Formula  Symmetry  System  Method  Result
Hf2S (dihafnium sulfide)  P63/mmc, hexagonal  -  PBEsol  min. optical phonon freq. at Γ (imag. as negative) 75.16 cm⁻¹
GaAsO4  F-43m  -  HSE06+BSE  ground-state direct-exciton binding energy 1.420 eV; n at 589 nm including e–h interaction 1.588
N2PtSr2  I4/mmm, tetragonal  -  r2SCAN  net magnetic moment μ 0.0 μB per atom
AgTi3Te6  R-3  -  r²SCAN+rVV10  cell volume per atom 27 A^3/atom
AlGaNiO4  Imma, orthorhombic  -  r²SCAN+U  E_hull 0.0 meV atom⁻¹; ρ 5.39 g/cm^3
AgBO6Si2  C2/c, monoclinic  evaluated at temperature T = 600 K  r2SCAN  lattice thermal conductivity κL of an individual 100 nm crystallite along the a axis 2.5 W m-1 K-1; b-axis κph within one 100 nm crystallite 1.8 W m-1 K-1; lattice thermal conductivity along the c axis within a single 100 nm grain 3.5 W m-1 K-1
Hf-terminated SrHfO3(101) (orthorhombic perovskite structure)–In(101) interface  -  -  r²SCAN+rVV10  equilibrium interfacial distance d0 2.41 Å
ordered SrCuSb0.5As0.5  Imma, orthorhombic  -  r2SCAN  ρ 5.775 g/cm^3; mean nearest-neighbor separation 2.807 Å; cell length a 6.343 Å; unit cell dimension b 6.363 Å; lattice parameter c 14.22 Å; mean As–neighbor distance (4 nearest neighbors) 2.576 Å
KZnSb  P63/mmc  at 300 K  r²SCAN+rVV10  frequency below which phonons contribute 50% of κL in 100 nm grains 61 cm⁻¹; frequency below which phonons contribute 90% of κL in 100 nm grains 118 cm⁻¹
Al2Co3Ni  Cm, monoclinic  ε_biax = -1.6% in the (100) plane  PBEsol  DOS near EF (about ±0.2 eV) 1.101 states/eV per atom; electron spin polarization in an energy window around EF -34.04 %; maximum site-projected spin moment 0.894 Bohr magnetons; strain energy per atom 1.749 meV atom⁻¹; average in-plane normal stress (+ tensile, − compressive) -1.768 GPa
cubic ZnIn2S4  Fd-3m  Al on Zn's site  HSE06  (+/0) level relative to the valence band maximum 2.35 eV; (+/0) level's depth below the conduction band minimum 0.01 eV
B2PrPt6  P6/mmm, hexagonal  -  r2SCAN  cell volume per atom 17 A^3/atom
NbV4Cr5  P4/mmm  -  r2SCAN  bulk modulus K 140 GPa
film of Ni3B(001) (Pnma) on AlGaN2(010) (Pmc21) [wurtzite (10-10)]  -  -  r²SCAN+rVV10  d_min (film–substrate) 1.45 Å; potential step due to the interface dipole 1.10 eV
ordered Zr0.25Ti0.75PtSi  Pm, monoclinic  vanadium on the titanium site (site 1 of 3), 1/6 substitution  r2SCAN  cell length a 6.411 Å; unit cell dimension b 3.832 Å; lattice parameter c 7.386 Å; average bond length at the dopant site (15 nearest neighbors) 2.959 Å; relative change in mean atomic volume -0.329 %
C6H11N9O10  P21  -  r²SCAN+rVV10  energy separation between the two highest valence bands 0.01 eV